Computed values

ThHTeBr (R3m, rhombohedral)
functional: r2SCAN+rVV10
E_exf: 17.3 meV/Å²
energy of exfoliation: 63 meV per atom
vacuum level shift ΔE_vac across the layer: 1.09 eV
vertical distance between the top and bottom atoms of a layer: 4.00 Å

Pd(NO3)2 (P21/c, monoclinic)
functional: r2SCAN+rVV10
E_exf: 21.4 meV/Å²
energy of exfoliation: 57 meV per atom
IE (monolayer): 7.27 eV
χ (monolayer): 5.31 eV
vertical distance between the top and bottom atoms of a layer: 4.35 Å

Cr9Si2O15(CH3)2(BO3) (P3)
functional: r2SCAN+U+rVV10
E_exf: 5.0 meV/Å²